{"compound": "CaScPt₂", "space_group": "P4/mmm, no. 123", "method": "DFT (r2SCAN)", "plasma frequency [eV]": 6.33, "rms Fermi velocity [×10⁵ m/s]": 8.31, "resistivity times mean free path [×10⁻¹⁶ Ω m²]": 10.6, "lowest plasma frequency [eV]": 6.28, "highest plasma frequency [eV]": 6.36, "resistivity times mean free path along best axis [×10⁻¹⁶ Ω m²]": 9.96}
{"compound": "LaY₂Co₆", "space_group": "P6/mmm, no. 191", "method": "DFT (r2SCAN)", "plasma frequency [eV]": 2.10, "rms Fermi velocity [×10⁵ m/s]": 3.49, "resistivity times mean free path [×10⁻¹⁶ Ω m²]": 41.5, "lowest plasma frequency [eV]": 1.24, "highest plasma frequency [eV]": 2.42, "resistivity times mean free path along best axis [×10⁻¹⁶ Ω m²]": 32.6}
{"compound": "CaMnZr2N4", "space_group": "Cmcm", "method": "DFT (r2SCAN)", "plasma frequency [eV]": 1.02, "rms Fermi velocity [×10⁵ m/s]": 2.03, "resistivity times mean free path [×10⁻¹⁶ Ω m²]": 106, "lowest plasma frequency [eV]": 0.73, "highest plasma frequency [eV]": 1.35, "resistivity times mean free path along best axis [×10⁻¹⁶ Ω m²]": 72.9}
{"compound": "Mg₃Pd₇Si₄", "space_group": "C2/m, no. 12", "method": "DFT (r2SCAN)", "plasma frequency [eV]": 4.04, "rms Fermi velocity [×10⁵ m/s]": 5.55, "resistivity times mean free path [×10⁻¹⁶ Ω m²]": 18.2, "lowest plasma frequency [eV]": 3.92, "highest plasma frequency [eV]": 4.23, "resistivity times mean free path along best axis [×10⁻¹⁶ Ω m²]": 17.1}
{"compound": "La3Sc2Zn3", "space_group": "Immm", "method": "DFT (r2SCAN)", "plasma frequency [eV]": 2.08, "rms Fermi velocity [×10⁵ m/s]": 2.12, "resistivity times mean free path [×10⁻¹⁶ Ω m²]": 26.4, "lowest plasma frequency [eV]": 1.23, "highest plasma frequency [eV]": 2.76, "resistivity times mean free path along best axis [×10⁻¹⁶ Ω m²]": 15.9}
{"compound": "TaCuSi₂", "space_group": "P4/nmm, no. 129", "method": "DFT (r2SCAN)", "plasma frequency [eV]": 2.33, "rms Fermi velocity [×10⁵ m/s]": 4.09, "resistivity times mean free path [×10⁻¹⁶ Ω m²]": 42.0, "lowest plasma frequency [eV]": 2.30, "highest plasma frequency [eV]": 2.34, "resistivity times mean free path along best axis [×10⁻¹⁶ Ω m²]": 41.6}
{"compound": "KNa₂ThF₈", "space_group": "I-4m2, no. 119", "method": "DFT (r2SCAN)", "plasma frequency [eV]": 1.02, "rms Fermi velocity [×10⁵ m/s]": 1.01, "resistivity times mean free path [×10⁻¹⁶ Ω m²]": 52.2, "lowest plasma frequency [eV]": 0.18, "highest plasma frequency [eV]": 1.24, "resistivity times mean free path along best axis [×10⁻¹⁶ Ω m²]": 35.6}
{"compound": "Sr₂RhInN", "space_group": "P4/mmm, no. 123", "method": "DFT (r2SCAN)", "plasma frequency [eV]": 4.90, "rms Fermi velocity [×10⁵ m/s]": 5.61, "resistivity times mean free path [×10⁻¹⁶ Ω m²]": 12.4, "lowest plasma frequency [eV]": 4.34, "highest plasma frequency [eV]": 5.87, "resistivity times mean free path along best axis [×10⁻¹⁶ Ω m²]": 8.63}
{"compound": "MgMnRuGa", "space_group": "F-43m, no. 216", "method": "DFT (r2SCAN)", "plasma frequency [eV]": 4.34, "rms Fermi velocity [×10⁵ m/s]": 6.09, "resistivity times mean free path [×10⁻¹⁶ Ω m²]": 16.2}
{"compound": "Mg₄Ag₄Zn₃", "space_group": "I4/mmm, no. 139", "method": "DFT (r2SCAN)", "plasma frequency [eV]": 7.12, "rms Fermi velocity [×10⁵ m/s]": 11.2, "resistivity times mean free path [×10⁻¹⁶ Ω m²]": 11.5, "lowest plasma frequency [eV]": 6.46, "highest plasma frequency [eV]": 7.43, "resistivity times mean free path along best axis [×10⁻¹⁶ Ω m²]": 10.3}
{"compound": "Sc₄FeIn", "space_group": "C2/c, no. 15", "method": "DFT (r2SCAN)", "plasma frequency [eV]": 1.94, "rms Fermi velocity [×10⁵ m/s]": 1.94, "resistivity times mean free path [×10⁻¹⁶ Ω m²]": 28.0, "lowest plasma frequency [eV]": 1.79, "highest plasma frequency [eV]": 2.15, "resistivity times mean free path along best axis [×10⁻¹⁶ Ω m²]": 22.6}
{"compound": "Pt₂AgSi₄", "space_group": "R-3m, no. 166", "method": "DFT (r2SCAN)", "plasma frequency [eV]": 5.28, "rms Fermi velocity [×10⁵ m/s]": 8.01, "resistivity times mean free path [×10⁻¹⁶ Ω m²]": 15.1, "lowest plasma frequency [eV]": 3.09, "highest plasma frequency [eV]": 6.08, "resistivity times mean free path along best axis [×10⁻¹⁶ Ω m²]": 11.6}